Calculated properties

Task: estimate the r2SCAN+rVV10 result for Ga2AlTe3 (C2/m, No. 12) (at 300 K).
Answer: lattice contribution to the thermal conductivity along a within one grain of size 100 nm 1.0 W/m·K, lattice thermal conductivity along the b axis within a single 100 nm grain 6.0 W/m·K and lattice contribution to the thermal conductivity along c within one grain of size 100 nm 1.4 W/m·K

Task: estimate the r2SCAN result for FeSn5 (I4/mcm, No. 140).
Answer: net magnetization 0.40 μB/atom

Q: What does r2SCAN+rVV10 give for In2HfI4Br2 (C2/m, No. 12)?
A: The E above hull is 16 meV atom⁻¹, the cohesive energy (E_coh) is 3.25 eV per atom, the crystallographic density D_x is 5.46 g/cm^3 and the E_form (SOC) is -0.934 eV per atom.

Q: What does r2SCAN give for CaFe2Al (Pmma, No. 51)?
A: The m(Ca) is -0.09 μ_B and the m(Al) is -0.09 μ_B.

Q: What does r2SCAN give for Sc5Ru4Pd (P4/mmm, No. 123)?
A: The bulk modulus is 144 GPa.

Q: What does r2SCAN give for TiZn6Al (Cmmm, No. 65)?
A: The atomic volume is 14.7 A^3/atom.

Task: estimate the r2SCAN+rVV10 result for Ta2WO7 (C2/c).
Answer: atomic volume 11.7 A^3/atom

Q: What does r2SCAN with HSE06 band edges give for a substitutional N impurity at the O site (N_O) in BaY2Si2O7F2 (P-1, No. 2) (site 2i at 0.32 0.07 0.35)?
A: The 300 K emission peak width (FWHM) for capture of a CBM electron by the 0 charge state is 0.81 eV.

Task: estimate the r2SCAN result for Li2HfF6 (P-31m, No. 162).
Answer: hole Fröhlich mass 5.5 m_e and Frohlich mass (electron) 5.4 m_e

Task: estimate the r2SCAN result for Li4PtCrO6 (C2, No. 5).
Answer: magnetization 0.22 T

Task: estimate the r2SCAN with HSE06 band edges result for Li at an interstitial site (Li_i) in diamond (C) (in the growth that favours it most) (remark: further charges may be stable).
Answer: defect formation energy ΔH_D,q (q = +1, E_F = E_V) 4.27 eV and defect formation energy ΔH_D,q (q = 0, E_F = E_V) 8.86 eV

Q: What does r2SCAN give for PdRhO4 (P21/c, No. 14)?
A: The B/G is 2.15, the speed of longitudinal sound waves is 6.96 km/s, the S-wave velocity V_S is 3.73 km/s, the mean sound velocity v_m is 4.17 km/s, the Debye characteristic temperature is 568 K and the minimum phonon thermal conductivity is 1.7 W/m·K.

Q: What does r2SCAN0 give for a substitutional Al impurity at the Si site (Al_Si) (site 2 of 2) in Mg3Y2Si3N8 (Pm, No. 6) (1 in 6)?
A: The computed largest energy gap near the Fermi level is 2.539 eV, the computed HOMO-LUMO energy gap ΔE_HL is 0.000 eV, the total spin magnetic moment of the cell is 1 μ_B and the highest spin magnetic moment among all atomic sites is 0.366 μ_B.

Q: What does r2SCAN+rVV10 give for AlGaAs2(100) [zincblende (110)]/TiPtGe(100)?
A: The W_sep is 1.69 J m⁻², the minimum atom–atom distance between film and substrate is 2.51 Å and the potential step due to the interface dipole is 0.31 eV.

Q: What does r2SCAN give for Ni4RhPt7 (P-1, No. 2)?
A: The formation energy per atom is -0.08 eV per atom.

Task: estimate the r2SCAN result for WNi8 (I4/mmm).
Answer: net magnetization 0.18 μB/atom

Q: What does r2SCAN give for AgTeO (P1) (-2% biaxial strain in the (001) plane)?
A: The lowest optical phonon frequency at Γ (imaginary shown as negative) is 28.43 1/cm, the average electronic part of the relative permittivity is 8.524 and the zero-frequency electronic refractive index (directional average) is 2.920.

Q: What does r2SCAN+U give for KFe(CO3)2 (R-3)?
A: The first-neighbor distance r(C–O) is 1.28 Å, the first-neighbor distance r(Fe–O) is 2.02 Å and the first-neighbor distance r(K–O) is 2.72 Å.

Task: estimate the r2SCAN result for Ca6IrAu (P-31c).
Answer: unscreened plasma energy of the conduction electrons 2.13 eV, lowest plasmon excitation energy 10.23 eV, plasmonic figure of merit −ε′/ε″ at 633 nm 0.91, solar absorptance of an opaque sample 37 %, T_lum (film thickness 10 nm) 50 % and width of the hyperbolic frequency range 0.00 eV

Task: estimate the r2SCAN+rVV10 result for BaGdCuSe3 (Cmcm, No. 63) (at 600 K).
Answer: lattice thermal conductivity along the a axis 1.5 W/m·K, b-axis lattice thermal conductivity 0.74 W/m·K and LTC along the c-axis 0.82 W/m·K

Task: estimate the r2SCAN+rVV10 shifted to the HSE06 gap result for C6H24N4O8 (P-1, No. 2).
Answer: photon energy at which the direct absorption coefficient reaches 1 μm⁻¹ 6.25 eV, computed absorption threshold measured from the band-gap energy 0.07 eV, photon energy at which the direct absorption coefficient reaches 10 μm⁻¹ 8.29 eV, direct absorption coefficient at 589 nm 0.00 per μm and ideal solar cell efficiency for a 0.5 μm thick absorber with direct absorption only 0.0 %

Q: What does r2SCAN + SOC give for Fr2S3 (Cmc21, No. 36)?
A: The valence-band spin-splitting energy is 25 meV, the spin splitting Δ_CB is 2 meV and the k-linear conduction-band spin-splitting coefficient is 0.06 eV Å.

Q: What does r2SCAN+rVV10 give for RbBiSeS (R3m, No. 160)?
A: The E above hull is 3 meV atom⁻¹, the cohesive energy (E_coh) is 3.21 eV per atom, the crystallographic density D_x is 5.62 g/cm^3 and the E_form (SOC) is -0.840 eV per atom.

Task: estimate the r2SCAN result for Cs3RbPb5Po(CO3)4F4 (R3m, No. 160).
Answer: computed electronic band gap 2.23 eV

Q: What does HSE06 + SOC give for valence-band holes in Zn4(P2S6)3 (C2/m, No. 12)?
A: The largest ratio of power factor to scattering time at 300 K is 7.7 ×10¹⁰ W/(m K² s), the largest ratio of power factor to scattering time at 600 K is 12 ×10¹⁰ W/(m K² s) and the largest ratio of power factor to scattering time at 900 K is 13 ×10¹⁰ W/(m K² s).

Task: estimate the r2SCAN+rVV10 shifted to the HSE06 gap result for EuZnCl4 (I41/a).
Answer: refractive index at 589 nm (E ⊥ c) 1.82 and index of refraction along c at a wavelength of 589 nm 1.80

Q: What does r2SCAN give for YZnSbO (P4/nmm, No. 129)?
A: The bulk modulus is 74 GPa.

Task: estimate the r2SCAN+rVV10 result for C11H5F4NO (P-1, No. 2).
Answer: B/G 2.82, speed of longitudinal sound waves 3.61 km/s, S-wave velocity V_S 1.77 km/s, mean sound velocity v_m 1.99 km/s, Debye characteristic temperature 276 K and minimum phonon thermal conductivity 0.86 W/m·K

Q: What does r2SCAN give for ZrTiGa (P63/mmc)?
A: The average interband ε₂ between 800 and 2500 nm is 26.

Q: What does r2SCAN give for Fe8Si (I4/mmm, No. 139)?
A: The net magnetization is 2.29 μB/atom.

Task: estimate the r2SCAN+rVV10 result for RuO2(100)/ZnSb2O6(100) (remark: this method failed a lab check: work of separation).
Answer: W_sep 3.21 J m⁻²

Task: estimate the r2SCAN result for Na3Np3ZrS8 (R-3m, No. 166).
Answer: number of electrons in occupied 6d states per Np atom 1.9, number of electrons in occupied 5f states per Np atom 4.2, centroid of the occupied Np 5f PDOS (E_VBM = 0) -0.78 eV, number of electrons in occupied 4d states per Zr atom 2.5, number of electrons in occupied 3p states per S atom 4.7 and centroid of the occupied S 3p PDOS (E_VBM = 0) -3.43 eV